| Crystal | Space group | Functional | Result |
|---|---|---|---|
| Co2Zn11 | I-43m | r2SCAN meta-GGA | unit-cell volume 690.0 Å³; number of atoms in the cell 52 |
| calcite CaCO3 | - | PET-MAD-S 1.6+D3(BJ) (machine-learned potential) | unit-cell volume (hexagonal axes, Z = 6) 364.9 Å³ |
| BiTi4S8 | C2 | r2SCAN meta-GGA | unit-cell volume (26 atoms) 559.5 Å³ |
| Ba2Al3Ge | P-6m2 | r2SCAN meta-GGA | unit-cell volume (Z = 1) 180.7 Å³ |
| Nb4SiGeC2 | P-6m2 | r2SCAN meta-GGA | unit-cell volume 113.2 Å³; number of atoms in the cell 8 |
| WMo3SSe7 | Pm | rev-vdW-DF2 | unit-cell volume 242.6 Å³; number of formula units Z 1; volume per atom 20.22 Å³ |
| Ti2Se3 | R-3c | DFT (PBEsol) | unit-cell volume (hexagonal axes, 30 atoms) 593.0 Å³; volume per atom 19.77 Å³ |
| TiSiO4 | Cmmm | PET-MAD-S 1.6 (machine-learned potential) | unit-cell volume 108.9 Å³; number of formula units Z 2 |
| Al5InP2As3Sb | P1 | DFT (PBE) | unit-cell volume 293.3 Å³; number of formula units Z 1 |
| C16H12ClFO2S | P-1 | r2SCAN+rVV10 | unit-cell volume 650.8 Å³; number of formula units Z 2 |
| TiMoN | P4/nmm | HSE06 hybrid DFT | unit-cell volume 69.57 Å³; number of formula units Z 2; volume per atom 11.59 Å³ |
| Hf2ZrRh6Ga3 | Immm | HSE06 hybrid DFT | unit-cell volume 367.2 Å³; number of atoms in the cell 24; volume per atom 15.30 Å³ |
| LaSi3As5 | P2_1 | r2SCAN+rVV10 | unit-cell volume 1660 Å³; number of atoms in the cell 72; volume per atom 23.05 Å³ |
| CsRbSiBrI5 | Imm2 | r2SCAN meta-GGA | unit-cell volume 738.8 Å³; number of formula units Z 2 |
| CaBaP2Te3Se3 | P1 | r2SCAN+D3(BJ) | unit-cell volume 303.9 Å³; number of formula units Z 1 |
| PtGe2 | Pnnm | TPSS | unit-cell volume (6 atoms) 107.1 Å³; volume per atom 17.85 Å³ |
| Sr4BiMoH4 | Cmmm | HSE06 hybrid DFT | unit-cell volume 471.7 Å³; number of atoms in the cell 20 |
| InF3 | R-3c | DFT (PBEsol) | unit-cell volume (hexagonal axes, 24 atoms) 365.8 Å³ |
| K2TlCrI6 | R-3 | r2SCAN+U+rVV10 | unit-cell volume (hexagonal axes, 30 atoms) 1218 Å³ |
| Cs2MnO2 | I4/mmm | HSE06 hybrid DFT | unit-cell volume 279.8 Å³; number of atoms in the cell 10 |
| PbSiGe6 | I-4 | SCAN | unit-cell volume (16 atoms) 389.5 Å³; volume per atom 24.35 Å³ |
| Mo2S3 | P21/m | r2SCAN meta-GGA | unit-cell volume (Z = 2) 167.0 Å³ |
| Pb4CdS3Se2 | I4mm | HSE06 hybrid DFT | unit-cell volume (Z = 2) 533.3 Å³ |
| In4GaAlAs6 | Cm | MACE-MPA-0 (machine-learned potential) | unit-cell volume 662.3 Å³; number of atoms in the cell 24 |
| Na3AuC4N4 | R3c | DFT (PBEsol) | unit-cell volume (hexagonal axes) 1164 Å³; number of formula units Z 6 |
| Sc3PbS4 | Pm-3m | PET-OMAD-S (machine-learned potential) | unit-cell volume 154.9 Å³; number of atoms in the cell 8; volume per atom 19.37 Å³ |
| TaGe2 | P6_222 | HSE06 hybrid DFT | unit-cell volume (9 atoms) 143.6 Å³ |
| DyCoSn | Pnma | r2SCAN+rVV10 | unit-cell volume (12 atoms) 246.2 Å³; volume per atom 20.52 Å³ |
| ordered MgGe2TeS0.5Se1.5 | Cm | r2SCAN meta-GGA | unit-cell volume (24 atoms) 575.1 Å³ |
| Ta2RuPt | I4/mmm | DFT (PBEsol) | unit-cell volume (Z = 2) 125.4 Å³ |
| Ba2SrIn2AsP3 | Cm | r2SCAN+D3(BJ) | unit-cell volume (Z = 2) 508.9 Å³; volume per atom 28.27 Å³ |
| TiHfCN | P3m1 | r2SCAN meta-GGA | unit-cell volume 44.05 Å³; number of atoms in the cell 4; volume per atom 11.01 Å³ |